Computed values

| formula | space group | case | measured | theory | result |
|---|---|---|---|---|---|
| K3Tl3MgBr8 | R-3m | - | - | r2SCAN+rVV10 | calculated lowest direct bandgap including spin-orbit interaction 3.55 eV |
| perovskite KZnF₃ | - | - | a = 4.055 Å (cubic perovskite, X-ray diffraction), density = 4.02 g/cm³ (perovskite) | DFT-PBEsol | length of lattice vector a 4.058 Å; crystal density 4.012 g/cc; average nearest-neighbour interatomic distance 2.197 Å; shortest K nearest-neighbour distance 2.870 Å; first-shell K bond distance (max.) 2.870 Å |
| CrRe2O8 | C2/m | - | - | DFT-r2SCAN | mean combined spin moment of each Cr atom and the polarization it induces 3.83 Bohr magnetons |
| C₁₂H₁₁IO₄ | P-1 | - | - | r2SCAN+rVV10 | G 5.7 GPa; Young's modulus of elasticity 14.7 GPa; Poisson ratio 0.29; crystal density 2.02 g/cc; hydrostatic bulk modulus 10.8 GPa; Ranganathan–Ostoja-Starzewski anisotropy index 7.3 |
| YPtSb(110) (F-43m) on Ag₃PS₄(100) (Pmn2₁) | - | - | - | r2SCAN+rVV10 with HSE06 band edges | Ev(YPtSb) - Ev(Ag₃PS₄) 1.55 eV; Ec(YPtSb) - Ec(Ag₃PS₄) -0.11 eV |
| BaTiO₃(100) (P4mm) on CdS(10-10) (P6₃mc) | - | - | - | r2SCAN+rVV10 with HSE06 band edges | Ev(BaTiO₃) - Ev(CdS) -1.44 eV; Ec(BaTiO₃) - Ec(CdS) -0.35 eV |
| C₃₂H₂₈F₆N₈O₄Zn | P-1 | - | - | r2SCAN+rVV10 | electron DOS effective mass 7.0 m_0; effective conduction band density of states (300 K) 4.7e+20 cm^-3; E_CB2 − E_CB1 0.00 eV; hole mass 23 m_0; m*_DOS,h 12 m_0; Nv at 300 K 1e+21 cm^-3 |
| Rb₃K₃Hg₃Te₂Se | Imm2 | at 4 gigapascals | - | DFT-r2SCAN | calculated minimum direct band gap 2.375 eV |
| TiNbMn₂ | Fm-3m | - | - | DFT-r2SCAN | partial DOS of Ti 3d states at EF per eV and Ti atom 0.25; partial DOS of Nb 4d states at EF per eV and Nb atom 0.23; partial DOS of Mn 3d states at EF per eV and Mn atom 0.53 |
| MgCu2Zn3O6 | P31m | - | - | SevenNet-0 (machine-learned potential) | bulk modulus 128 GPa |
| Zr₈As₃P | I4mm | - | - | DFT-PBEsol | atomic volume 19 Å³ per atom |
| alpha-Al₂O₃ | R-3c | complex of silicon replacing aluminum and zirconium replacing aluminum | - | PBE0 | metastable (0/−) CTL above the VBM 7.79 eV; metastable (−/2−) CTL above the VBM 7.73 eV |